Computed values

Crystal & Space group & System & Functional & Calculated band gap [eV] & measured \\
\hline
CaSn2 & - & thin (10-10)-oriented layer, about 12 Å thick & HSEsol & 0.00 & - \\
CsGdSiS4 & P212121 & - & r²SCAN+rVV10 & 3.02 & - \\
MgAl2ZrN4 & Pc & - & DFT-HSE06 & 4.60 & - \\
KNa2Sb & Fm-3m & - & DFT-HSE06 & 1.39 & band gap 1.0 eV (cubic, AlCu2Mn type, p-type) \\